| Crystal | Symmetry | Functional | Result |
|---|---|---|---|
| Y<sub>2</sub>Mn<sub>3</sub>Al | No. 166 | DFT-r2SCAN | unit cell volume (hexagonal axes) 365.9 Å³; number of atoms in the cell 18; volume per atom 20.33 Å³ |
| hcp columbium | - | DFT-PBE | volume of the unit cell (2 atoms) 37.15 Å³ |
| Sc3In2N5 | C2/m | DFT-PBE | unit-cell volume 243.0 Å³; number of formula units Z 2; volume per atom 12.15 Å³ |
| YAgSe<sub>2</sub> | No. 19 | r²SCAN+rVV10 | cell volume V 391.7 Å³; number of atoms in the cell 16 |
| In<sub>2</sub>GaP<sub>3</sub> | No. 156 | DFT-PBEsol | conventional cell volume (Z = 1) 141.6 Å³ |
| AlCr2Se4 | Fd-3m | DFT-r2SCAN | unit cell volume (Z = 8) 1196 Å³ |
| Cu2CdSnTe4 | I-42m | vdW-DF2 | unit cell volume 550.2 Å³; number of formula units Z 2; volume per atom 34.39 Å³ |
| Mg6IrAg2 | P-3m1 | DFT-HSE06 | unit cell volume (Z = 1) 166.9 Å³; volume per atom 18.54 Å³ |
| fluorite-type SnO2 | Fm-3m | DFT-PBE | unit cell volume 140.6 Å³; number of atoms in the cell 12; volume per atom 11.72 Å³ |
| Ca10AlTi8NbSi10O50 | P-1 | r²SCAN+U | cell volume V (80 atoms) 920.8 Å³ |
| InGa<sub>4</sub>PAs<sub>4</sub> | No. 160 | DFT-PBEsol | cell volume (hexagonal axes) 696.2 Å³; number of formula units Z 3 |
| Zn<sub>5</sub>Hg<sub>2</sub>Se<sub>7</sub> | No. 160 | DFT-HSE06 | unit cell volume (hexagonal axes) 1044 Å³; number of formula units Z 3 |
| aluminum(III) oxide (Al<sub>2</sub>O<sub>3</sub>) | No. 62 | MACE-MPA-0 (machine-learned potential) | cell volume 168.2 Å³; number of formula units Z 4 |
| CuPt-ordered GaAlAs<sub>2</sub> | - | vdW-DF-C09 | volume of the unit cell (hexagonal axes) 279.4 Å³; number of formula units Z 3; volume per atom 23.29 Å³ |
| ScHfSnN | No. 164 | DFT-r2SCAN | unit cell volume 133.9 Å³; number of atoms in the cell 8 |
| La4GeSbTe2 | P2/m | r²SCAN+rVV10 | volume of the unit cell 267.4 Å³; number of atoms in the cell 8 |